When CsMo3S3 (space group P63/m) is calculated with r2SCAN meta-GGA, the net magnetic moment is 0.00 μB/formula unit.

We ran HSE06 hybrid DFT on ScZrN₂ (space group R3̄m) and found that its net magnetic moment is 0.00 μB/formula unit.

We ran r2SCAN meta-GGA on K₁₄(TeSe₂)(PO₄)₄ (space group P1) and found that its net magnetic moment is 0.00 μB/formula unit.

We ran r2SCAN+rVV10 on LaIrSe3 (space group Pnma) and found that its net magnetic moment is 0.00 μB/formula unit.